Computed values

## Ba₃Pd₄In₄ intermetallic [Immm, orthorhombic]
r²SCAN results
minimum Pd–In interatomic distance: 2.81 Å
minimum Ba–Pd interatomic distance: 3.19 Å

## BeSeO₄·4H₂O [Cmce, orthorhombic]
r2SCAN+rVV10 results
minimum H–O interatomic distance: 0.99 Å
minimum Be–O interatomic distance: 1.60 Å
minimum Se–O interatomic distance: 1.65 Å

## K₃TaPo₂Se₂ [Fmm2, orthorhombic]
r2SCAN+rVV10 results
minimum Ta–Se interatomic distance: 2.38 Å
minimum Ta–Po interatomic distance: 2.74 Å
minimum K–Se interatomic distance: 3.28 Å

## CaLaPd₁₀ intermetallic [Pmmm, orthorhombic]
r²SCAN results
NN Pd–Pd separation: 2.66 Å
minimum Ca–Pd interatomic distance: 3.06 Å
minimum La–Pd interatomic distance: 3.08 Å

## chromium iron nitride Cr₃Fe₂N [P4₁2₁2, tetragonal]
r²SCAN results
minimum Cr–N interatomic distance: 1.97 Å
NN Fe–Fe separation: 2.36 Å

## calcium iridium phosphide CaIrP [P2₁3, cubic]
r²SCAN results
minimum Ir–P interatomic distance: 2.25 Å
minimum Ca–P interatomic distance: 3.00 Å

## Ti₄Ni₂In₅ intermetallic [P2/m, monoclinic]
r²SCAN results
NN Ni–Ni separation: 2.44 Å
minimum Ti–Ni interatomic distance: 2.50 Å
minimum Ni–In interatomic distance: 2.72 Å
NN In–In separation: 2.93 Å

## Li16Ta2ON8 [R-3]
r²SCAN results
minimum Ta–N interatomic distance: 1.95 Å
minimum Li–O interatomic distance: 1.96 Å
minimum Li–N interatomic distance: 2.01 Å